orthorhombic Ba2ZnSb2(110)/trigonal SnSe2(0001) stack / r2SCAN+rVV10 with HSE06 band edges / valence-band offset (Ba2ZnSb2 minus SnSe2): 1.17 eV / conduction-band offset (Ba2ZnSb2 minus SnSe2): 0.514 eV
Ni4Pd2Pt3 [C2/m, #12] / r²SCAN / μ_0M_s: 0.51 T / spin polarization at the Fermi level: -66 %